{"formula": "ScInGaN3", "sg": "P3m1", "xc": "DFT (r2SCAN)", "electron effective mass [m_e]": 0.42}
{"formula": "CuTlS", "sg": "P4/nmm", "xc": "r²SCAN+rVV10", "electron effective mass [m_e]": 0.33}
{"formula": "PdCs₂I₂Br₄", "sg": "I4/mmm", "xc": "r²SCAN+rVV10", "electron effective mass [m_e]": 0.19}
{"formula": "AlGa₂PAs₂", "sg": "I4̄m2", "xc": "rSCAN", "remark": "doubtful", "electron effective mass [m_e]": 0.34}
{"formula": "K2BrCl", "sg": "P4/mmm", "xc": "DFT-PBE", "electron effective mass [m_e]": 0.42}
{"formula": "wurtzite aluminum antimonide", "xc": "PBEsol+D3(BJ)", "remark": "doubtful", "electron effective mass [m_e]": 0.15, "observed": "AlSb (F-43m): electron mass 0.3 m_e (approximate)"}
{"formula": "PtHfS₄", "sg": "P2/m", "xc": "GLLB-SC", "electron effective mass [m_e]": 0.41}
{"formula": "zinc-blende AlAs", "sg": "F-43m", "case": "-1% uniaxial strain along [001]", "xc": "DFT (LDA)", "remark": "doubtful: the result may have an error that comes from the set-up or the analysis", "electron effective mass [m_e]": 0.33, "observed": "unstrained AlAs (F-43m): electron mass 0.71 m_e (low temperature)"}
{"formula": "Cd₂BaP₂", "sg": "P3̄m1", "case": "(112̄0)-plane biaxial strain: +1%, cell clamped out of plane", "xc": "DFT-PBEsol", "electron effective mass [m_e]": 0.07}
{"formula": "TiHfPbSrO₆", "sg": "Pmmm", "xc": "DFT-PBEsol", "electron effective mass [m_e]": 0.71}
{"formula": "SnPbI₄", "sg": "Pmm2", "xc": "DFT (r2SCAN)", "electron effective mass [m_e]": 0.26}
{"formula": "magnesium nickel hydride", "sg": "P4̄2₁c", "case": "carriers: electrons", "xc": "HSE06 with spin-orbit coupling where it matters", "electron effective mass [m_e]": 0.72}
{"formula": "wurtzite AlN", "sg": "P63mc", "xc": "PBE+D3(BJ)", "electron effective mass [m_e]": 0.30}
{"formula": "Al2GaN3", "sg": "I4/mmm", "case": "on the lattice of Sc2GaN3", "xc": "rev-vdW-DF2", "remark": "doubtful", "electron effective mass [m_e]": 0.35}
{"formula": "ZnLiKO₂", "sg": "C2/m", "xc": "DFT (r2SCAN)", "electron effective mass [m_e]": 0.42}
{"formula": "cubic rubidium selenide", "case": "(001) biaxial strain, ε = -0.75%", "xc": "DFT (r2SCAN)", "electron effective mass [m_e]": 0.33}
{"formula": "GaAl2P2N", "sg": "Cm", "xc": "PBEsol+D3", "electron effective mass [m_e]": 0.35}
{"formula": "ordered PbHf₀.₅Ti₀.₅O₃", "sg": "P4mm", "case": "(001)-plane biaxial strain: +2%, cell clamped out of plane", "xc": "DFT-PBEsol", "remark": "doubtful", "electron effective mass [m_e]": 0.33}
{"formula": "zinc blende aluminum phosphide", "sg": "F4̄3m", "xc": "DFT-PBE", "electron effective mass [m_e]": 0.33}
{"formula": "B1 magnesium oxide", "case": "uniaxial strain ∥ [001]: -0.8%", "xc": "rev-vdW-DF2", "electron effective mass [m_e]": 0.35}
{"formula": "Hf₃S₄Se₂", "sg": "P3̄m1", "xc": "DFT (r2SCAN)", "electron effective mass [m_e]": 0.55}
{"formula": "Hg₂GeO₄", "sg": "Fddd", "xc": "DFT (r2SCAN)", "electron effective mass [m_e]": 0.42}
{"formula": "cubic silver(I) oxide", "xc": "DFT (r2SCAN)", "electron effective mass [m_e]": 0.53, "observed": "electron mass 0.7 m_e"}
{"formula": "YScInN3", "sg": "P3m1", "xc": "PBE+SOC", "electron effective mass [m_e]": 0.47}
{"formula": "3C-silicon carbide", "case": "uniaxial strain ∥ [001]: +1%", "xc": "DFT-PBEsol", "electron effective mass [m_e]": 0.29, "observed": "unstrained SiC (zincblende, F-43m): electron mass 0.31 m_e"}
{"formula": "mercury(I) sulfate", "sg": "Pmma", "xc": "r²SCAN+D4", "electron effective mass [m_e]": 0.35}
{"formula": "Li2NbBiO6", "sg": "R-3", "xc": "DFT-PBE", "electron effective mass [m_e]": 0.67}
{"formula": "ordered Sn₀.₅Si₀.₅O₂", "sg": "I4̄", "case": "uniaxial strain ∥ [001]: -1.2%", "xc": "GLLB-SC", "electron effective mass [m_e]": 0.68}
{"formula": "NaCl-type barium selenide", "xc": "GLLB-SC", "electron effective mass [m_e]": 0.42}
{"formula": "cubic perovskite CaSnO3", "sg": "Pm-3m", "xc": "DFT-PBEsol", "electron effective mass [m_e]": 0.20}
{"formula": "PdK₂C₂", "sg": "P3̄m1", "case": "uniaxial strain ∥ [0001]: +0.5%", "xc": "GLLB-SC", "electron effective mass [m_e]": 0.48}
{"formula": "Hf3SiO8", "sg": "Immm", "xc": "DFT (r2SCAN)", "electron effective mass [m_e]": 0.88}